First-principles data

According to DFT (r2SCAN), FeGa2Te4 [P-42m] (remark: not the ground state) has a magnetic moment per formula unit of 4.00 μB.
According to DFT (PBE), LaFeO3 [P3m1] (remark: another spin order may be lower) has a magnetic moment per formula unit of 5.0 μB.
At the hybrid DFT (HSE06) level, VO2F [P3121] shows a magnetic moment per formula unit of 0.00 μB.
At the DFT (PBE) level, SrMnO3 (strontium manganese trioxide) [I4/mcm] shows a magnetic moment per formula unit of 0.00 μB.
At the DFT (r2SCAN) level, LuAuTe2 [P3m1] shows a magnetic moment per formula unit of 0.00 μB.
At the DFT (r2SCAN) level, NbSn2 [Fddd] shows a magnetic moment per formula unit of 0.00 μB.
At the DFT-LDA level, UCoP2 [P4/nmm] shows a magnetic moment per formula unit of 1.07 μB.
According to DFT (PBE), La2LuYO6 [P21/c] has a magnetic moment per formula unit of 0.00 μB.
At the r2SCAN+U+rVV10 level, CoSbO3 [Pbcm] shows a magnetic moment per formula unit of 0.00 μB.
According to DFT (r2SCAN), HfTiFe4 [F-43m] has a magnetic moment per formula unit of 7.11 μB.
According to DFT (r2SCAN), CaAu2Ge2 [I4/mmm] has a magnetic moment per formula unit of 0.00 μB.
According to DFT (r2SCAN), La4Zn [I4/mmm] has a magnetic moment per formula unit of 1.06 μB.